Calculated properties

[DFT (r2SCAN)] monoclinic La₅Pb₂O₁₂ in C2/m: V/N = 16.5 A^3/atom
[r2SCAN + spin-orbit coupling] trigonal BiAlAsO₆ in P3̄1c, n-type conduction (remark: The undoped crystal's own electrons and holes change the coefficient by 10 μV/K or more up to 10²¹ per cm³ at 300 K, up to 10²¹ at 600 K and up to 10²¹ at 900 K, and the second set's often at heavier doping and lower temperature too. Those values, of which some even have their sign reversed, hang on the overlap, and on giving electrons and holes the same relaxation time. r2SCAN can close a real gap. HSE06 gives these bands no gap): absolute Seebeck coefficient S(T = 900 K) at doping level N = 1e+18 cm⁻³ = 12 μV K⁻¹, absolute Seebeck coefficient S(T = 900 K) at doping level N = 1e+19 cm⁻³ = 12 μV K⁻¹, absolute Seebeck coefficient S(T = 900 K) at doping level N = 1e+20 cm⁻³ = 12 μV K⁻¹, absolute Seebeck coefficient S(T = 900 K) at doping level N = 1e+21 cm⁻³ = 9 μV K⁻¹
[DFT (r2SCAN)] tetragonal CaPdRuGe₂ in I4̄m2: density of states N(E) averaged over approximately E_F ± 0.2 eV = 0.320 states/eV per atom
[GFN1-xTB (tight binding)] tetragonal Ag₈Al in I4/mmm: bulk modulus K = 101 GPa
[r2SCAN+rVV10] C14H12Cl2Te2 in C2/c: computed lowest direct bandgap = 2.28 eV, computed fundamental gap including spin–orbit effects = 2.23 eV
[DFT (r2SCAN)] Mg4B6O13 in I-43m: highest infrared-active longitudinal optical mode frequency = 1194 cm-1
[DFT (r2SCAN)] orthorhombic NiSnTe in Pca2₁: unscreened intraband plasma energy = 1.59 eV, minimum Drude plasma frequency over polarization directions = 1.31 eV, lowest plasmon frequency = 16.73 eV, α_s (opaque sample) = 41 %, luminous transmittance T_lum for a 10 nm thin film = 14 %, hyperbolic window width = 0.00 eV
[DFT (r2SCAN)] tetragonal La₄Au₂N in I4/mmm: unscreened intraband plasma energy = 3.01 eV, minimum Drude plasma frequency over polarization directions = 1.43 eV, lowest plasmon frequency = 11.25 eV, plasmonic figure of merit −ε′/ε″ at 633 nm = 0.11, α_s (opaque sample) = 47 %, luminous transmittance T_lum for a 10 nm thin film = 35 %